DFT results

* gadolinium oxide Gd₂O in R-3m: DFT (r2SCAN) E_f -2.0 eV atom⁻¹
* CaNb2O4 in Pbcm: DFT (r2SCAN) theoretical band gap Eg 1.6 eV